First-principles data

- In2Se3 (indium(III) selenide) in Imm2, at a temperature of 600 K: r²SCAN+rVV10 median heat-carrier speed in the least thermally conductive direction 1.0 km s⁻¹, median τ of heat-carrying phonons along the direction of lowest κ 7.2 ps
- TaMoN in P4/nmm, at a temperature of 600 K: DFT (r2SCAN) median velocity of phonons carrying heat along the best-conducting direction 2.1 km s⁻¹, median τph (heat carriers, highest-κ direction) 13 ps
- RbVO(PO4) (rubidium vanadyl phosphate) in P2_12_12_1, at a temperature of 300 K: r²SCAN+U median heat-carrier speed 2.1 km s⁻¹
- CrGeS3 in P2_1/m, at a temperature of 300 K: r²SCAN+rVV10 median heat-carrier speed in the least thermally conductive direction 1.7 km s⁻¹, median τ of heat-carrying phonons along the direction of lowest κ 51 ps
- Sn3O4 (tritin tetroxide) in P2_1/c, at a temperature of 300 K: r²SCAN+rVV10 median heat-carrier speed in the least thermally conductive direction 1.3 km s⁻¹, median τ of heat-carrying phonons along the direction of lowest κ 78 ps
- AuS (gold monosulfide) in C2/m, at a temperature of 300 K: r²SCAN+rVV10 median heat-carrier speed in the least thermally conductive direction 0.72 km s⁻¹, median τ of heat-carrying phonons along the direction of lowest κ 25 ps
- MnCr2Se3S in Cm, at a temperature of 300 K: DFT (r2SCAN) median velocity of phonons carrying heat along the best-conducting direction 1.8 km s⁻¹, median τph (heat carriers, highest-κ direction) 7.8 ps
- Cs2NiFe(CN)6 (cesium nickel ferrocyanide) in Fm-3m, at a temperature of 300 K: DFT (r2SCAN) median heat-carrier speed 3.2 km s⁻¹
- CdSb2O6 in P-31m, at a temperature of 300 K: DFT (r2SCAN) median heat-carrier speed in the least thermally conductive direction 1.6 km s⁻¹, median τ of heat-carrying phonons along the direction of lowest κ 15 ps
- MnOF in Imma, at a temperature of 600 K: r²SCAN+U median heat-carrier speed in the least thermally conductive direction 2.0 km s⁻¹, median τ of heat-carrying phonons along the direction of lowest κ 3.3 ps
- CdGa4As4Se in R3m, at a temperature of 600 K: DFT (r2SCAN) median velocity of phonons carrying heat along the best-conducting direction 1.6 km s⁻¹, median τph (heat carriers, highest-κ direction) 10 ps
- Nd2Fe2O3Se2 in I4/mmm, at a temperature of 300 K: DFT (r2SCAN) median heat-carrier speed in the least thermally conductive direction 1.4 km s⁻¹, median τ of heat-carrying phonons along the direction of lowest κ 8.7 ps
- CaCoP4O12 in C2/c, at 300 K: r²SCAN+U median heat-carrier speed 2.6 km s⁻¹
- Cu2InGaO4 in P-3m1, at a temperature of 300 K: DFT (r2SCAN) median velocity of phonons carrying heat along the best-conducting direction 3.4 km s⁻¹, median τph (heat carriers, highest-κ direction) 23 ps
- Cu3(PO4)2 in P-1, at 300 K: DFT (r2SCAN) median velocity of phonons carrying heat along the best-conducting direction 2.5 km s⁻¹, median τph (heat carriers, highest-κ direction) 6.0 ps
- SrSiO3 (strontium metasilicate) in Pna2_1, at a temperature of 300 K: DFT (r2SCAN) median heat-carrier speed in the least thermally conductive direction 2.1 km s⁻¹, median τ of heat-carrying phonons along the direction of lowest κ 11 ps